Calculated properties

Ta3Pd (space group No. 65) was studied in DFT-PBEsol, where its volume of the conventional unit cell equals 134.1 Å³, its number of atoms in the cell equals 8 and its volume per atom equals 16.76 Å³. Tl6Te3S (space group No. 12) was studied in DFT-r2SCAN, where its volume of the conventional unit cell equals 673.6 Å³ and its number of formula units Z equals 2. Within DFT-r2SCAN, Ba4Sr2Ta2O11 (space group No. 8) is found to have a volume of the conventional unit cell (38 atoms) of 655.5 Å³. titanium orthosilicate (space group No. 166) was studied in SevenNet-l3i5 (machine-learned potential), where its volume of the conventional unit cell (hexagonal axes) equals 742.2 Å³, its number of atoms in the cell equals 36 and its volume per atom equals 20.62 Å³.